Te2O5 (space group P21, #4) was studied in r2SCAN+rVV10, where its density ρ equals 5.78 g/cm^3, its decomposition energy (negative if stable) equals -1 meV per atom and its energy of cohesion equals 3.81 eV/atom. When Te2O5 (P21) is measured, the density is 5.69 g/cm³. Within r2SCAN+U, Rb2FeTiO4 (space group I-4, #82) is found to have a density ρ of 4.11 g/cm^3 and a decomposition energy (negative if stable) of 16 meV per atom. Within r2SCAN+rVV10, CsSm5Te8 (space group C2/m, #12) is found to have a density ρ of 5.84 g/cm^3 and a decomposition energy (negative if stable) of 27 meV per atom. WSn2O6 (space group P42/mnm, #136) was studied in r2SCAN, where its density ρ equals 7.838 g/cm^3, its mean nearest-neighbour (NN) spacing equals 2.011 Å, its cell length a equals 4.717 Å, its c lattice constant equals 9.850 Å and its mean W-site bond distance (CN = 6) equals 1.994 Å.